DFT results

Crystal & Symmetry & Theory & Result \\
\hline
monoclinic protactinium(V) oxybromide (PaOBr₃) & C2/m & DFT-HSE06 & ion-clamped dielectric constant 3.87; refraction index 1.97; birefringence magnitude 0.141; reflectivity below the band gap 0.106; electronic polarizability 16.8 Å³ per formula unit \\
rhombohedral RbCrF₆ & R-3 & DFT-HSE06 & ion-clamped dielectric constant 2.38; refraction index 1.54; birefringence magnitude 0.018; reflectivity below the band gap 0.045; electronic polarizability 8.98 Å³ per formula unit \\
LaPS4 & P21/m & DFT-HSE06 & ion-clamped dielectric constant 4.73; refraction index 2.17; birefringence magnitude 0.271; reflectivity below the band gap 0.137; electronic polarizability 19.9 Å³ per formula unit \\
MnGa2WO8 & Cmmm & r2SCAN+U and HSE06 & ion-clamped dielectric constant 5.43; ε_ionic 44.3; refraction index 2.33; birefringence magnitude 0.485; reflectivity below the band gap 0.159; electronic polarizability 17.4 Å³ per formula unit \\
orthorhombic Ba₃GeSe₄ & Pmn2₁ & DFT-HSE06 & ion-clamped dielectric constant 5.36; refraction index 2.32; birefringence magnitude 0.161; reflectivity below the band gap 0.157; electronic polarizability 38.7 Å³ per formula unit \\
tetragonal Gd₂MoO₆ & I-42m & r2SCAN and HSE06 & ion-clamped dielectric constant 3.74; ε_ionic 8.82; refraction index 1.93; birefringence magnitude 0.017; reflectivity below the band gap 0.101; electronic polarizability 15.1 Å³ per formula unit \\
Na2Si2S5 & Cmcm & DFT-r2SCAN & ion-clamped dielectric constant 3.75; ε_ionic 5.36; refraction index 1.94; birefringence magnitude 0.010; reflectivity below the band gap 0.102; electronic polarizability 24.1 Å³ per formula unit \\
triclinic Na₄TeO₅ & P-1 & DFT-r2SCAN & ion-clamped dielectric constant 2.86; ε_ionic 9.49; refraction index 1.69; birefringence magnitude 0.080; reflectivity below the band gap 0.066; electronic polarizability 11.1 Å³ per formula unit \\